DFT results

crystal & symmetry & case & functional & remark & surface IP [eV] \\
\hline
MnTa2O6 & P42/mnm & (110) surface & r2SCAN+U & - & 6.52 \\
(101)-oriented monoclinic C12H10O2PbS2 surface & P21/c & outermost layer H, subsurface half a plane of H4C2O2, 2 C and H, from the bulk band edges & r2SCAN+rVV10 & - & 5.07 \\
rhombohedral zinc iron aluminum oxide (Zn2FeAl3O8) & R-3m & (01-15) face, outermost layer half a plane of Al, subsurface 2 O, from the bulk band edges & r2SCAN+U & - & 6.70 \\
cubic radium silicide (Ra2Si) & Fm-3m & (110) face, 11.4 Å thick layer & HLE17 & - & 2.63 \\
(100)-oriented monoclinic Ba4Si3Br2 surface & P21/c & outermost layer Br, subsurface Br, from the bulk band edges & hybrid DFT (HSE06) & - & 4.00 \\
trigonal PoSbBr & P3m1 & atomically thin sheet, 2L & r2SCAN+D3(BJ) & doubtful & 6.53 \\
(100)-oriented triclinic SnP2O7 surface & P-1 & outermost layer 2 O, subsurface O, from the bulk band edges & DFT (r2SCAN) & - & 9.33 \\
(0001)-oriented trigonal HfGe2N4 surface & P-3m1 & - & r2SCAN+rVV10 & - & 6.59 \\